Simulation summary

crystal & symmetry & functional & remark & result \\
\hline
Fe$_3$Sn & #225 & MACE-MPA-0 (machine-learned potential) & - & bulk modulus B 161 GPa \\
In (101) on top of Bi$_2$MoO$_6$ (110) & - & r²SCAN+rVV10 & this method failed a lab check: work of separation & work of separation (WoS) 0.540 J/m² \\